{"compound": "Na3TaS2Se2", "space_group": "Fmm2", "method": "PET-OMAD-S (machine-learned potential)", "cell volume V (32 atoms) [Å³]": 766.5}
{"compound": "Ag2AlBSe4", "space_group": "I-4", "method": "hybrid DFT (HSE06)", "cell volume V [Å³]": 350.6, "number of atoms in the cell": 16}
{"compound": "trigonal K2PbCl6", "space_group": "P-3m1", "method": "optB86b-vdW", "cell volume V [Å³]": 251.1, "number of formula units Z": 1, "volume per atom [Å³]": 27.90}
{"compound": "tetragonal CaC2", "space_group": "I4/mmm", "method": "BEEF-vdW", "cell volume V [Å³]": 98.58, "number of formula units Z": 2}
{"compound": "tetragonal Cs3NbO8", "space_group": "I-42m", "method": "SevenNet-l3i5 (machine-learned potential)", "cell volume V [Å³]": 488.9, "number of formula units Z": 2}
{"compound": "orthorhombic Zr3TaN2", "space_group": "Cmcm", "method": "r2SCAN+D3(BJ)-ATM", "cell volume V (Z = 4) [Å³]": 365.8, "volume per atom [Å³]": 15.24}
{"compound": "monoclinic Pb8Ti8O23", "space_group": "Pm", "method": "r2SCAN+U", "cell volume V (Z = 1) [Å³]": 520.3, "volume per atom [Å³]": 13.34}
{"compound": "orthorhombic Sr2Zn3Ge", "space_group": "Pmm2", "method": "DFT (r2SCAN)", "cell volume V [Å³]": 150.1, "number of atoms in the cell": 6}